Computed values

compound  symmetry  theory  least vertical distance from the electrons' band to the next, near its edge, in HSE06, up to 5 eV [eV]
cubic ordered ZnTe0.125Se0.875  F-43m, #216  HSE  1.05
SrGeSe2  Pmc21  HSE  0.42
BeSnP2  I-42d  HSE  0.12